{"formula": "NaNdTiO4", "sg": "P4/nmm", "case": "Co on Ti's site", "xc": "r2SCAN with HSE06 band edges", "remark": "further charges may be stable; The perfect crystal gains by a distortion that a defect or a carrier set off in another calculation, so it is probably unstable at 0 K, and these numbers are for the undistorted form; 4f levels left out", "transition level above valence band (-1/-2) [eV]": 3.66, "transition level below conduction band (-1/-2) [eV]": 0.62}